formula	space group	method	result
Sc₄Ir₃	R3̄m	SevenNet-l3i5 (machine-learned potential)	volume of the conventional unit cell (hexagonal axes) 406.4 Å³; number of formula units Z 3
TlNiO₂	P6₃/mmc	PBE+U	conventional cell volume 223.5 Å³; number of formula units Z 4
CsNaLaRuO6	F-43m	DFT (PBEsol)	unit cell volume (40 atoms) 612.9 Å³; volume per atom 15.32 Å³
LiPd	P-6m2	PET-MAD-S 1.6 (machine-learned potential)	unit cell volume (2 atoms) 27.54 Å³
Sc2Ge2O7	P21/c	DFT (r2SCAN)	unit cell volume (Z = 2) 271.7 Å³
Ti₂CO	Fd3̄m	DFT (r2SCAN)	unit cell volume 639.4 Å³; number of formula units Z 16
B₇NP₆	I4̄m2	hybrid DFT (HSE06)	unit-cell volume 299.8 Å³; number of atoms in the cell 28
LuPt2Al3	P6/mmm	r2SCAN+SOC	unit cell volume 101.8 Å³; number of atoms in the cell 6
ThO2	Fm-3m	optB86b-vdW	conventional cell volume (Z = 4) 175.1 Å³; volume per atom 14.59 Å³
Cs₃RbAu₄	Im3̄m	DFT (LDA)	conventional cell volume 522.3 Å³; number of formula units Z 2; volume per atom 32.64 Å³
TiMoN₂	P6̄m2	DFT (r2SCAN)	unit cell volume (8 atoms) 79.04 Å³
C3H20N4O10	Fmm2	PET-OMat-S+D3(BJ) (machine-learned potential)	unit cell volume (Z = 4) 1180 Å³